Computed values

When Mo2PtNi (space group P4/mmm, No. 123) is calculated with DFT-PBEsol, the bulk resistivity × MFP, c direction is 7.675 10⁻¹⁶ Ω m² and the νH is 0.300.
When MgAl (space group Pmmm, No. 47) is calculated with DFT-PBEsol, the bulk resistivity × MFP, c direction is 7.944 10⁻¹⁶ Ω m².
When BaIrTe (space group P-6m2, No. 187) is calculated with N12, the bulk resistivity × MFP, c direction is 57.43 10⁻¹⁶ Ω m².
When Sr2CuN2 (space group I4/mmm) is calculated with DFT-r2SCAN, the bulk resistivity × MFP, c direction is 27.62 10⁻¹⁶ Ω m².
When Sr2Cu (space group I4/mcm, No. 140) (at the lattice parameters of Sr2Au) is calculated with DFT-PBEsol, the bulk resistivity × MFP, c direction is 17.77 10⁻¹⁶ Ω m².
We ran optPBE-vdW on CaPtLi2 (space group P4/mmm, No. 123) (at the lattice parameters of CaPtAu2) and found that its bulk resistivity × MFP, c direction is 10.27 10⁻¹⁶ Ω m².
When TaNbPd (space group P4/nmm, No. 129) is calculated with DFT-r2SCAN, the bulk resistivity × MFP, c direction is 17.99 10⁻¹⁶ Ω m².
When Nb3Pd (space group P4/mmm) is calculated with DFT-r2SCAN, the bulk resistivity × MFP, c direction is 8.124 10⁻¹⁶ Ω m² and the energy difference ΔE with respect to the Pm-3n phase is 62.65 meV/atom.
We ran DFT-PBEsol on CdYZn4 (space group P6/mmm, No. 191) and found that its bulk resistivity × MFP, c direction is 9.035 10⁻¹⁶ Ω m².
When Ta2Ru (space group I4/mcm, No. 140) is calculated with DFT-PBEsol, the bulk resistivity × MFP, c direction is 11.94 10⁻¹⁶ Ω m².